BaGaAlTe$_4$ in #125, Si replacing Al by r2SCAN+rVV10 with HSE06 band edges -> zero phonon line (hole capture at charge 0) 1.46 eV, relaxation energy (hole capture at charge 0) 0.17 eV, mean phonon energy (hole capture at charge 0) 17 meV, lower bound on the Huang Rhys factor (hole capture at charge 0) 9.6, classical barrier to nonradiative capture (hole capture at charge 0) 2.49 eV, emission peak if radiative (hole capture at charge 0) 1.29 eV
K2SnTe3 in Cmce, (001) surface by DFT (r2SCAN) -> surface energy 0.19 J/m²
C12H15Cl2CoN4O in P-1 by r2SCAN+rVV10 -> distance to the next valence band 0.00 eV
Sr$_2$MgSb$_2$ in #36, La replacing Sr, site 4a: 0 0.03 0 by DD-RSH-CAM -> transition level above valence band (+1/0) 1.46 eV, transition level below conduction band (+1/0) 0.02 eV
BiIn31Se32S16 in Cm by HSEsol -> energy of formation -0.59 eV per atom
MgZn(SO$_4$)$_2$ in #14, free holes by r2SCAN+SOC -> Seebeck coefficient at 900 K (doping 1e+18 per cm³) 856 μV/K, Seebeck coefficient at 900 K (doping 1e+19 per cm³) 657 μV/K, Seebeck coefficient at 900 K (doping 1e+20 per cm³) 459 μV/K, Seebeck coefficient at 900 K (doping 1e+21 per cm³) 259 μV/K
KAcSnSe3 in P21/m by r2SCAN+rVV10 -> nearest neighbours (Sn–Se) 2.65 Å, nearest neighbours (Ac–Se) 3.06 Å, nearest neighbours (K–Se) 3.32 Å
NiAs-type NiBi in P63/mmc by DFT (r2SCAN) -> states at Fermi level with spin-orbit coupling 0.67 per eV per atom